According to r2SCAN+rVV10, Pca21 HfO2(100) on Im-3m Mo(100) (remark: this method missed its lab check) has a static permittivity of the film's bulk crystal along the normal of 18.5 and an electronic permittivity of the film's bulk crystal along the normal of 4.67.
At the r2SCAN+rVV10 level, Pnma LaScO3(100) on Im-3m Ta(110) (remark: this method missed its lab check) shows a static permittivity of the film's bulk crystal along the normal of 28.2 and an electronic permittivity of the film's bulk crystal along the normal of 4.65.
At the r2SCAN+rVV10 level, Ia-3 Y2O3(110) on Im-3m Mo(110) (remark: this method missed its lab check) shows a static permittivity of the film's bulk crystal along the normal of 12.5 and an electronic permittivity of the film's bulk crystal along the normal of 3.78.